Crystal & Space group & Functional & Remark & Result \\
\hline
LiNbF6 (lithium hexafluoroniobate) & No. 12 & DFT (r2SCAN) & - & cell volume V (Z = 2) 225.1 Å³ \\
NbTa & No. 166 & HISS & - & cell volume V (hexagonal axes) 330.2 Å³; number of formula units Z 9 \\
Be4Te5Zn & No. 119 & r2SCAN+rVV10 & - & cell volume V 469.8 Å³; number of formula units Z 2; volume per atom 23.49 Å³ \\
InNi2Sm2 & No. 65 & DFT (PBEsol) & - & cell volume V 208.4 Å³; number of atoms in the cell 10; volume per atom 20.84 Å³ \\
N2NbY & No. 194 & DFT (r2SCAN) & - & cell volume V (8 atoms) 97.36 Å³; volume per atom 12.17 Å³ \\
Hf3S4Se8Ti2Zr & No. 1 & rVV10 & - & cell volume V 429.7 Å³; number of formula units Z 1 \\
F6FeRb3 & No. 225 & PBE+U & - & cell volume V 789.6 Å³; number of formula units Z 4 \\
UAs & Fm-3m & DFT (PBEsol) & - & cell volume V 183.7 Å³; number of atoms in the cell 8 \\
Hf2SnS5Se & P3m1 & r2SCAN+D3(BJ) & - & cell volume V 206.1 Å³; number of formula units Z 1 \\
double perovskite AgBr6Cs2Ga & - & HSEsol & - & cell volume V 1224 Å³; number of atoms in the cell 40; volume per atom 30.59 Å³ \\
Ba2CaZn6 & No. 191 & DFT (r2SCAN) & - & cell volume V (Z = 1) 236.4 Å³; volume per atom 26.27 Å³ \\
CaPb2SSe2SrTe & No. 6 & r2SCAN-L & - & cell volume V 238.5 Å³; number of atoms in the cell 8 \\
Y2GaTe & R-3m & WC & - & cell volume V (hexagonal axes, 12 atoms) 316.8 Å³ \\
Cu5S2SeTe2 & No. 160 & DFT (r2SCAN) & - & cell volume V (hexagonal axes, 30 atoms) 616.8 Å³ \\
HfSi4Ta2Ti & No. 25 & DFT (r2SCAN) & - & cell volume V 128.8 Å³; number of atoms in the cell 8 \\
Al5AsN2P2 & No. 119 & MACE-MPA-0 (machine-learned potential) & doubtful: it relaxed to a cell whose proportions differ from the given one's by over 8% & cell volume V 324.2 Å³; number of atoms in the cell 20 \\
In2Te5V2 & No. 194 & r2SCAN+rVV10 & - & cell volume V 547.0 Å³; number of formula units Z 2 \\
Cr4SiSe8 & F-43m & r2SCAN+U & - & cell volume V (Z = 4) 1142 Å³ \\
AgTlS & Pnma & DFT (r2SCAN) & - & cell volume V 291.8 Å³; number of formula units Z 4 \\
thortveitite-type scandium pyrosilicate & - & r2SCAN+rVV10 & - & cell volume V 251.5 Å³; number of atoms in the cell 22; volume per atom 11.43 Å³ \\
O8PbSn3 & No. 65 & DFT (r2SCAN) & - & cell volume V (24 atoms) 301.9 Å³ \\
CaSnO3 (calcium metastannate) & No. 12 & rigid-ion Morse (force field) & - & cell volume V 273.4 Å³; number of atoms in the cell 20 \\
AlAsBiTe4Tl & No. 10 & PET-OMat-S (machine-learned potential) & - & cell volume V 247.3 Å³; number of atoms in the cell 8 \\
MnTi & No. 221 & DFT (r2SCAN) & - & cell volume V 27.78 Å³; number of atoms in the cell 2 \\
AlCaGaSe4 & No. 40 & DFT (r2SCAN) & - & cell volume V 712.3 Å³; number of formula units Z 4 \\
Ba8P3Pt3 & No. 146 & DFT (r2SCAN) & - & cell volume V (hexagonal axes) 1377 Å³; number of atoms in the cell 42; volume per atom 32.78 Å³ \\
CsPb2Rb3Sb4 & No. 38 & DFT (r2SCAN) & - & cell volume V 888.8 Å³; number of formula units Z 2; volume per atom 44.44 Å³ \\
BaCaO12Sb4 & No. 162 & DFT (PBEsol) & - & cell volume V 263.5 Å³; number of atoms in the cell 18; volume per atom 14.64 Å³ \\
HgMgTe3Zn & No. 8 & r2SCAN+D3(BJ) & - & cell volume V (12 atoms) 382.6 Å³ \\
Be2Hg3Te10Zn5 & No. 6 & PET-OMAD-S (machine-learned potential) & - & cell volume V (20 atoms) 573.1 Å³; volume per atom 28.66 Å³ \\
Cu6SnSb & P-6m2 & DFT (r2SCAN) & - & cell volume V (Z = 1) 114.2 Å³ \\
AuCuGe2La2Zn4 & No. 38 & PET-MAD-S 1.6 (machine-learned potential) & - & cell volume V (Z = 2) 387.6 Å³; volume per atom 19.38 Å³ \\